Calculated properties

When amorphous Ta20Te80 oxide is calculated with r2SCAN+rVV10 (remark: a learned potential made the glass), the mean Born effective charge (BEC) on oxygen atoms is -2.34 e, the mean Born effective charge (BEC) on tantalum atoms is 6.74 e and the mean Born effective charge (BEC) on tellurium atoms is 4.43 e. We ran r2SCAN+rVV10 on Hf₀.₅₉Si₀.₄₁O₁.₁₅N₀.₅₆₇ glass (remark: a learned potential made the glass) and found that its mean Born effective charge (BEC) on hafnium atoms is 4.71 e, its mean Born effective charge (BEC) on nitrogen atoms is -2.69 e, its mean Born effective charge (BEC) on oxygen atoms is -2.30 e and its mean Born effective charge (BEC) on silicon atoms is 3.40 e. When 70SiO₂-20GeO₂-10SrO glass (mol%) is calculated with r2SCAN+rVV10 (remark: a learned potential made the glass), the mean Born effective charge (BEC) on germanium atoms is 3.23 e, the mean Born effective charge (BEC) on oxygen atoms is -1.66 e, the mean Born effective charge (BEC) on silicon atoms is 3.24 e and the mean Born effective charge (BEC) on strontium atoms is 2.41 e. When amorphous As15Ge7Se78 is calculated with r2SCAN+rVV10 (remark: a learned potential made the glass), the mean Born effective charge (BEC) on arsenic atoms is 1.63 e, the mean Born effective charge (BEC) on germanium atoms is 2.42 e and the mean Born effective charge (BEC) on selenium atoms is -0.52 e. We ran r2SCAN+rVV10 on 76.5SnO₂-13In₂O₃-10.5Ga₂O₃ glass (mol%) (remark: a learned potential made the glass) and found that its mean Born effective charge (BEC) on gallium atoms is 3.05 e, its mean Born effective charge (BEC) on indium atoms is 3.39 e, its mean Born effective charge (BEC) on oxygen atoms is -2.08 e and its mean Born effective charge (BEC) on tin atoms is 4.09 e. We ran r2SCAN+rVV10 on Ge₄₄Se₃₈Te₁₈ glass (remark: a learned potential made the glass) and found that its mean Born effective charge (BEC) on germanium atoms is 2.20 e, its mean Born effective charge (BEC) on selenium atoms is -1.88 e and its mean Born effective charge (BEC) on tellurium atoms is -1.41 e. We ran r2SCAN+rVV10 on Zr₀.₈₅La₀.₁₅O₁.₁₇₂N₀.₅₀₂ glass (remark: a learned potential made the glass) and found that its mean Born effective charge (BEC) on lanthanum atoms is 4.38 e, its mean Born effective charge (BEC) on nitrogen atoms is -3.35 e, its mean Born effective charge (BEC) on oxygen atoms is -2.73 e and its mean Born effective charge (BEC) on zirconium atoms is 4.97 e. When 70.1ZnO-29.9Ga₂O₃ glass (mol%) is calculated with r2SCAN+rVV10 (remark: a learned potential made the glass), the mean Born effective charge (BEC) on gallium atoms is 2.86 e, the mean Born effective charge (BEC) on oxygen atoms is -1.98 e and the mean Born effective charge (BEC) on zinc atoms is 2.08 e. We ran r2SCAN+rVV10 on amorphous Sn47In44W9 oxide (remark: a learned potential made the glass) and found that its mean Born effective charge (BEC) on indium atoms is 3.39 e, its mean Born effective charge (BEC) on oxygen atoms is -2.11 e, its mean Born effective charge (BEC) on tin atoms is 4.13 e and its mean Born effective charge (BEC) on tungsten atoms is 5.84 e. When 94.7ZrO₂-5.3Al₂O₃ glass (mol%) is calculated with r2SCAN+rVV10 (remark: a learned potential made the glass), the mean Born effective charge (BEC) on aluminum atoms is 3.06 e, the mean Born effective charge (BEC) on oxygen atoms is -2.51 e and the mean Born effective charge (BEC) on zirconium atoms is 5.12 e. When Ge₂₀P₁₀Se₇₀ glass is calculated with r2SCAN+rVV10 (remark: a learned potential made the glass), the mean Born effective charge (BEC) on germanium atoms is 2.38 e, the mean Born effective charge (BEC) on phosphorus atoms is 1.32 e and the mean Born effective charge (BEC) on selenium atoms is -0.87 e. When 57.9SiO₂-32.8MgO-9.3Al₂O₃ glass (mol%) is calculated with r2SCAN+rVV10 (remark: a learned potential made the glass), the mean Born effective charge (BEC) on aluminum atoms is 2.71 e, the mean Born effective charge (BEC) on magnesium atoms is 2.03 e, the mean Born effective charge (BEC) on oxygen atoms is -1.68 e and the mean Born effective charge (BEC) on silicon atoms is 3.09 e. We ran r2SCAN+rVV10 on amorphous Si61La39 oxide (remark: a learned potential made the glass) and found that its mean Born effective charge (BEC) on lanthanum atoms is 4.01 e, its mean Born effective charge (BEC) on oxygen atoms is -1.96 e and its mean Born effective charge (BEC) on silicon atoms is 3.24 e. We ran r2SCAN+rVV10 on 57In₂O₃-33Ga₂O₃-10Al₂O₃ glass (mol%) (remark: a learned potential made the glass) and found that its mean Born effective charge (BEC) on aluminum atoms is 2.84 e, its mean Born effective charge (BEC) on gallium atoms is 2.93 e, its mean Born effective charge (BEC) on indium atoms is 3.25 e and its mean Born effective charge (BEC) on oxygen atoms is -2.06 e. When 50La₂O₃-37Nb₂O₅-13Ta₂O₅ glass (mol%) is calculated with r2SCAN+rVV10 (remark: a learned potential made the glass), the mean Born effective charge (BEC) on lanthanum atoms is 4.36 e, the mean Born effective charge (BEC) on niobium atoms is 5.51 e, the mean Born effective charge (BEC) on oxygen atoms is -2.46 e and the mean Born effective charge (BEC) on tantalum atoms is 5.37 e. When 50ZrO₂-50TeO₂ glass (mol%) is calculated with r2SCAN+rVV10 (remark: a learned potential made the glass), the mean Born effective charge (BEC) on oxygen atoms is -2.34 e, the mean Born effective charge (BEC) on tellurium atoms is 4.13 e and the mean Born effective charge (BEC) on zirconium atoms is 5.27 e. When 52.6SiO₂-42.1MgO-5.3Li₂O glass (mol%) is calculated with r2SCAN+rVV10 (remark: a learned potential made the glass), the mean Born effective charge (BEC) on lithium atoms is 1.06 e, the mean Born effective charge (BEC) on magnesium atoms is 2.01 e, the mean Born effective charge (BEC) on oxygen atoms is -1.68 e and the mean Born effective charge (BEC) on silicon atoms is 3.03 e. When 39.2SiO₂-18.2B₂O₃-16.9Al₂O₃-25.7GeO₂ glass (mol%) is calculated with r2SCAN+rVV10 (remark: a learned potential made the glass), the mean Born effective charge (BEC) on aluminum atoms is 2.74 e, the mean Born effective charge (BEC) on boron atoms is 2.19 e, the mean Born effective charge (BEC) on germanium atoms is 3.26 e, the mean Born effective charge (BEC) on oxygen atoms is -1.64 e and the mean Born effective charge (BEC) on silicon atoms is 3.27 e. When 30.1La₂O₃-49.6HfO₂-20.3Al₂O₃ glass (mol%) is calculated with r2SCAN+rVV10 (remark: a learned potential made the glass), the mean Born effective charge (BEC) on aluminum atoms is 2.80 e, the mean Born effective charge (BEC) on hafnium atoms is 4.69 e, the mean Born effective charge (BEC) on lanthanum atoms is 4.12 e and the mean Born effective charge (BEC) on oxygen atoms is -2.37 e. We ran r2SCAN+rVV10 on 73.9Al₂O₃-26.1HfO₂ glass (mol%) (remark: a learned potential made the glass) and found that its mean Born effective charge (BEC) on aluminum atoms is 2.84 e, its mean Born effective charge (BEC) on hafnium atoms is 4.49 e and its mean Born effective charge (BEC) on oxygen atoms is -1.97 e. We ran r2SCAN+rVV10 on Si₀.₈₁Ca₀.₁₉O₁.₄₅₅N₀.₂₃₇ glass (remark: a learned potential made the glass) and found that its mean Born effective charge (BEC) on calcium atoms is 2.36 e, its mean Born effective charge (BEC) on nitrogen atoms is -2.03 e, its mean Born effective charge (BEC) on oxygen atoms is -1.73 e and its mean Born effective charge (BEC) on silicon atoms is 3.16 e. We ran r2SCAN+rVV10 on 46B₂O₃-29.2SiO₂-24.8MgO glass (mol%) (remark: a learned potential made the glass) and found that its mean Born effective charge (BEC) on boron atoms is 2.21 e, its mean Born effective charge (BEC) on magnesium atoms is 2.02 e, its mean Born effective charge (BEC) on oxygen atoms is -1.57 e and its mean Born effective charge (BEC) on silicon atoms is 3.20 e. We ran r2SCAN+rVV10 on Ge₂₆Se₅₀Te₂₄ glass (remark: a learned potential made the glass) and found that its mean Born effective charge (BEC) on germanium atoms is 2.38 e, its mean Born effective charge (BEC) on selenium atoms is -1.24 e and its mean Born effective charge (BEC) on tellurium atoms is -0.02 e. When 58HfO₂-42MgO glass (mol%) is calculated with r2SCAN+rVV10 (remark: a learned potential made the glass), the mean Born effective charge (BEC) on hafnium atoms is 4.77 e, the mean Born effective charge (BEC) on magnesium atoms is 2.14 e and the mean Born effective charge (BEC) on oxygen atoms is -2.32 e. When 26.6In₂O₃-41.8ZnO-31.6SnO₂ glass (mol%) is calculated with r2SCAN+rVV10 (remark: a learned potential made the glass), the mean Born effective charge (BEC) on indium atoms is 3.26 e, the mean Born effective charge (BEC) on oxygen atoms is -2.11 e, the mean Born effective charge (BEC) on tin atoms is 4.00 e and the mean Born effective charge (BEC) on zinc atoms is 2.18 e. We ran r2SCAN+rVV10 on B₆₉N₁₀H₂₁ glass (density 1.824 g/cm³) (remark: a learned potential made the glass; the alloy has partly unmixed) and found that its mean Born effective charge (BEC) on boron atoms is 0.38 e, its mean Born effective charge (BEC) on hydrogen atoms is -0.14 e and its mean Born effective charge (BEC) on nitrogen atoms is -2.20 e. When 73.9In₂O₃-26.1MgO glass (mol%) is calculated with r2SCAN+rVV10 (remark: a learned potential made the glass), the mean Born effective charge (BEC) on indium atoms is 3.20 e, the mean Born effective charge (BEC) on magnesium atoms is 2.07 e and the mean Born effective charge (BEC) on oxygen atoms is -2.13 e. We ran r2SCAN+rVV10 on 76.2SiO₂-18CaO-5.8Y₂O₃ glass (mol%) (remark: a learned potential made the glass) and found that its mean Born effective charge (BEC) on calcium atoms is 2.35 e, its mean Born effective charge (BEC) on oxygen atoms is -1.73 e, its mean Born effective charge (BEC) on silicon atoms is 3.18 e and its mean Born effective charge (BEC) on yttrium atoms is 3.49 e.